First-principles data

TaIr on Si(001) by r²SCAN -> interfacial energy 0.53 J/m2
BiCaEu (I4/mmm) by r2SCAN+rVV10 -> cell volume per atom 33.9 Å^3/atom
Ge/Al0.25Ga0.75P0.75Sb0.25 on Ge(110) by HSE06+SOC (remark: this method failed a lab check: barrier for electrons) -> conduction band discontinuity ΔEc (positive if higher in Al0.25Ga0.75P0.75Sb0.25) 0.260 eV
Sc4CoCu2 (Cmmm) by r²SCAN -> Cu quadrupolar coupling magnitude 9.19 MHz, frequency of the uppermost Cu NQR line 4.71 MHz